With DFT-r2SCAN, we obtain for La2NiPtP2 (P-6m2) a bulk elastic modulus of 118 GPa.

With DFT-r2SCAN, we obtain for YPt2Al (P63/mmc) an elastic constant C11 of 213 GPa, an elastic constant C12 of 129 GPa, an elastic constant C13 of 94.3 GPa, an elastic constant C33 of 184 GPa and an elastic constant C44 of 56.9 GPa.